Computed values

Crystal & Symmetry & Functional & Result \\
\hline
Sc$_{4}$Si$_{3}$GeO$_{14}$ & P1, no. 1 & SevenNet-0 (machine-learned potential) & unit cell volume 263.4 Å³; number of formula units Z 1 \\
baddeleyite-type NbNO & P21/c & SevenNet-l3i5 (machine-learned potential) & volume of the unit cell 133.3 Å³; number of formula units Z 4 \\
TbTiO$_{3}$F & P2$_{1}$/c, no. 14 & HSEsol & unit cell volume 278.4 Å³; number of atoms in the cell 24 \\
BiI$_{3}$ & P$\bar{3}$, no. 147 & PET-OMat-S+D3(BJ) (machine-learned potential) & unit cell volume (24 atoms) 1083 Å³ \\
Sc$_{8}$FeGa$_{2}$ & C2/m, no. 12 & r2SCAN meta-GGA & cell volume (Z = 2) 455.2 Å³ \\
Ag$_{2}$CdGeCl$_{6}$ & R3, no. 146 & WC & volume of the conventional unit cell (hexagonal axes, Z = 3) 695.7 Å³ \\
CaPbF$_{4}$ & P4/mmm, no. 123 & r2SCAN meta-GGA & volume of the conventional unit cell 91.92 Å³; number of atoms in the cell 6 \\
Nb3AuGa2 & Cmmm & r2SCAN meta-GGA & volume of the unit cell 200.6 Å³; number of atoms in the cell 12; volume per atom 16.72 Å³ \\
Mo$_{3}$Fe$_{3}$C & Fd$\bar{3}$m, no. 227 & r2SCAN meta-GGA & volume of the unit cell 1400 Å³; number of formula units Z 16 \\
Ag$_{2}$SiSeTe$_{2}$ & Cmc2$_{1}$, no. 36 & HSE06 hybrid DFT & unit cell volume (Z = 4) 685.5 Å³; volume per atom 28.56 Å³ \\
CsRbLi$_{4}$BiSb & Pmm2, no. 25 & MS2 & unit cell volume (Z = 1) 251.8 Å³ \\
BeSnAs$_{2}$ & R3m, no. 160 & revTPSS & cell volume V (hexagonal axes) 268.2 Å³; number of atoms in the cell 12 \\
cubic perovskite KPbBr$_{3}$ & Pm$\bar{3}$m, no. 221 & GGA-PBEsol & cell volume V 201.1 Å³; number of atoms in the cell 5; volume per atom 40.22 Å³ \\
CaCd2Br6 & P-31m & r2SCAN meta-GGA & volume of the conventional unit cell (9 atoms) 272.7 Å³ \\
HfMnPtRh & F$\bar{4}$3m, no. 216 & r2SCAN meta-GGA & unit cell volume (16 atoms) 259.6 Å³; volume per atom 16.23 Å³ \\
MgIn$_{3}$ & Pm$\bar{3}$m, no. 221 & SCAN & volume of the conventional unit cell (Z = 1) 94.69 Å³ \\
Co$_{3}$Au$_{3}$In$_{2}$ & Pm, no. 6 & r2SCAN meta-GGA & unit cell volume 129.7 Å³; number of formula units Z 1; volume per atom 16.21 Å³ \\
ThFe$_{3}$Ni$_{2}$ & P6/mmm, no. 191 & r2SCAN meta-GGA & volume of the conventional unit cell 89.10 Å³; number of formula units Z 1 \\
AgIn & P$\bar{6}$m2, no. 187 & GGA-PBEsol & unit cell volume (2 atoms) 39.77 Å³ \\
TiAs & P4/nmm, no. 129 & HSE06 hybrid DFT & volume of the conventional unit cell (4 atoms) 67.20 Å³ \\
ordered Cd$_{0.5}$Zn$_{0.5}$Se$_{0.5}$Te$_{0.5}$ & P3m1, no. 156 & PBE+D3 & unit cell volume 115.2 Å³; number of atoms in the cell 4; volume per atom 28.79 Å³ \\
Pt$_{2}$CuGe & Fmmm, no. 69 & r2SCAN meta-GGA & unit-cell volume (32 atoms) 456.0 Å³ \\
Tl$_{2}$ThSnS$_{4}$ & P2/m, no. 10 & OFR2 & cell volume (8 atoms) 217.8 Å³; volume per atom 27.23 Å³ \\
MnZnSb$_{2}$ & P2$_{1}$/c, no. 14 & r2SCAN+rVV10 & unit cell volume 381.9 Å³; number of formula units Z 4; volume per atom 23.87 Å³ \\